Crystal, Space group, Method, Magnitude of the thermoelectric power α for electron doping of 10¹⁸ cm⁻³ within that model [μV/K], Electron density-of-states effective mass (HSE06) [m_0], Magnitude of the Seebeck coefficient at a hole concentration of 10¹⁸ cm⁻³ in that model [μV/K], Valence-band DOS mass m*_DOS based on HSE06 band energies [m_0]
CaIr2P2, "P3_221, No. 154", "PBEsol, with HSE06's band energies", 510, 1.91, 530, 2.06